Calculated properties

crystal, symmetry, functional, result
rhombohedral Nb4GaC2, "R-3m, #166", PBEsol, cell volume V (hexagonal axes) 295.5 Å³; number of formula units Z 3; volume per atom 14.07 Å³
As2S2Se, R-3m, PET-MAD-S 1.6+D3(BJ) (machine-learned potential), "cell volume V (hexagonal axes, 15 atoms) 317.0 Å³"
monoclinic Zn2SnTe2Se2, "P2, #3", r2SCAN, cell volume V 202.7 Å³; number of formula units Z 1; volume per atom 28.95 Å³
monoclinic Na2In2GeS6, "Cc, #9", PET-OMAD-S (machine-learned potential), cell volume V (44 atoms) 1114 Å³
Ge2PbS3, P-3m1, r2SCAN, cell volume V 130.9 Å³; number of formula units Z 1
Ta7Si, C2/m, r2SCAN, cell volume V 1115 Å³; number of atoms in the cell 64
WRu2Zn, P4/mmm, PBEsol, cell volume V (Z = 1) 55.67 Å³
cubic niobium, "Im-3m, #229", r2SCAN, cell volume V (2 atoms) 36.02 Å³